First-principles data

Crystal, Symmetry, Theory, Result
A15 Nb3Pt, -, DFT (PBEsol), unit cell volume (Z = 2) 135.2 Å³
SrBiSe2F, P4/nmm, HSE06+D3, volume of the unit cell 240.3 Å³; number of formula units Z 2
Sr4MgFe2O6S2, P-4m2, DFT (r2SCAN), cell volume V 242.2 Å³; number of formula units Z 1; volume per atom 16.15 Å³
ordered Ge0.25Si0.75, Pmn2_1, PET-OMAD-S (machine-learned potential), unit cell volume 164.8 Å³; number of atoms in the cell 8; volume per atom 20.60 Å³
GaAlAs2, Pmc2_1, DFT (r2SCAN), unit cell volume 182.7 Å³; number of formula units Z 2
ThMgAl44Si14, P4/m, DFT (r2SCAN), cell volume 970.8 Å³; number of atoms in the cell 60; volume per atom 16.18 Å³
Y2Ge2O7, P4_32_12, hybrid DFT (HSE06), unit-cell volume (44 atoms) 575.1 Å³; volume per atom 13.07 Å³
InGa5Se5S, Cm, rev-vdW-DF2, unit cell volume 603.7 Å³; number of formula units Z 2; volume per atom 25.15 Å³
Li2PbGeTe4, I-42m, DFT (PBEsol), cell volume (16 atoms) 456.6 Å³
Rb2Ga2Sb2Se, C2/m, r2SCAN+rVV10, volume of the conventional unit cell 461.3 Å³; number of atoms in the cell 14; volume per atom 32.95 Å³
Pt2OS, P-4m2, hybrid DFT (HSE06), unit cell volume 61.52 Å³; number of atoms in the cell 4
Ag2ZnSiS2Se2, C2, MACE-MPA-0 (machine-learned potential), unit-cell volume (Z = 2) 371.3 Å³
TiCo3H, Pm-3m, DFT (r2SCAN), unit cell volume (Z = 1) 47.15 Å³
Y2Pd2Pb, P4/mbm, DFT (r2SCAN), unit cell volume 225.1 Å³; number of atoms in the cell 10
Ca8In, I4/mmm, DFT (r2SCAN), unit cell volume 687.2 Å³; number of formula units Z 2; volume per atom 38.18 Å³
Au2AgSn, P4/mmm, r2SCAN+rVV10, unit cell volume 76.28 Å³; number of formula units Z 1
Hf4GaC3, P6_3/mmc, MACE-MPA-0 (machine-learned potential), cell volume (16 atoms) 230.9 Å³; volume per atom 14.43 Å³
Cd2SeTe, Amm2, rSCAN, unit cell volume 221.5 Å³; number of formula units Z 2; volume per atom 27.69 Å³
Ge2HfN4, Pm, DFT (PBE), volume of the unit cell (14 atoms) 201.4 Å³
CoNiSn4, P4/mmm, DFT (PBEsol), cell volume 116.0 Å³; number of formula units Z 1; volume per atom 19.33 Å³
Gd4Co3Al5, R-3m, DFT (r2SCAN), unit cell volume (hexagonal axes) 672.1 Å³; number of atoms in the cell 36; volume per atom 18.67 Å³
Ag2P, Fm-3m, DFT (PBEsol), unit cell volume (Z = 4) 213.5 Å³
SnPt3Te8, P-3m1, SG4, unit cell volume 301.1 Å³; number of formula units Z 1; volume per atom 25.09 Å³
TaRhCu2Ni2, Imm2, rev-vdW-DF2, unit cell volume (12 atoms) 148.6 Å³; volume per atom 12.38 Å³